First-principles data

| formula | space group | method | remark | drift velocity of electrons in an electric field of 100 kV/cm [10⁷ cm/s] |
|---|---|---|---|---|
| LiInP | P6_3/mmc | ensemble Monte Carlo (on r²SCAN's valleys corrected by HSE06) | with couplings borrowed from higher states | 0.55 |